First-principles data

crystal & symmetry & system & functional & remark & result \\
\hline
ZrV2Fe9 intermetallic & R-3m, No. 166 & - & r2SCAN meta-GGA & - & net spin moment 1.33 μB/atom \\
CrFe2Al & P4/mmm & - & PBEsol+DMFT & - & maximum PM-phase persistent d-shell moment 0.516 μ_B; instantaneous d-shell moment (maximum over sites) 2.040 μ_B; mass enhancement m*/m 1.560 \\
CrPt2Au & P4/mmm & - & r2SCAN + spin-orbit coupling & - & μ₀M_spin 0.64 T \\
titanium dioxide-II & Pbcn, No. 60 & Cl at the O position & r2SCAN with HSE06 band edges & further charges may be stable & E(+/0) - E_VBM 3.72 eV; E_CBM - E(+/0) 0.47 eV \\
P3 S2 Sb1 Sc6 & C2/m, No. 12 & - & r2SCAN meta-GGA & - & cell volume per atom 19.6 A^3/atom \\
magnesium iron iridium arsenide Mg2FeIrAs2 & P-1, No. 2 & - & r2SCAN meta-GGA & - & calculated band gap 0.00 eV \\
Nb5Rh4Ir intermetallic & P4/mmm, No. 123 & - & r2SCAN meta-GGA & - & imaginary dielectric function ε_2 (interband only) at 0.5 eV 46; imaginary dielectric function ε_2 (interband only) at 0.75 eV 29; imaginary dielectric function ε_2 (interband only) at 1 eV 21; imaginary dielectric function ε_2 (interband only) at 1.25 eV 15; imaginary dielectric function ε_2 (interband only) at 1.5 eV 18; imaginary dielectric function ε_2 (interband only) at 2 eV 34 \\
Ni2Al2Se5 & P-3m1 & - & r2SCAN+rVV10 & - & band-gap shift per unit pressure -41.4 meV/GPa; calculated dE_g/d ln V 1.68 eV; calculated rate of change of the minimum vertical gap with the natural logarithm of volume 0.62 eV; normalized volume derivative of the magnetic moment, (V/M)(dM/dV) 0.22; K 40.6 GPa \\
LaFe2Al9 intermetallic & P6/mmm, No. 191 & - & r2SCAN meta-GGA & The state that began with all its spins parallel has lost its moments, and lies 15 meV per spin above this order in r2SCAN, which is far less than parallel spins do in the model. So its spins don't follow the model, and none of these values can be relied on & AFM ordering temperature (T_N) 279 K; mean-field critical temperature 331 K; Weiss temperature θ_W -83 K; magnon band width 435 meV; minimum spin-wave velocity 120 km s⁻¹ \\
B1 Ba1 Cu1 Gd1 O5 & P4bm, No. 100 & - & r2SCAN meta-GGA & - & ΔE_f -2.72 eV per atom \\
Ag1 Sb1 Sn2 Te4 & P2/m, No. 10 & - & r2SCAN+rVV10 & - & Te-5p N(E_F) per eV per Te atom 0.13 \\
sodium niobium iodide Na2NbI6 & R-3, No. 148 & - & r2SCAN+rVV10 & - & Nb-projected spin moment magnitude from a calculation with spin-orbit coupling 0.80 μ_B; net μ_spin (SOC) 1.00 μB per formula unit \\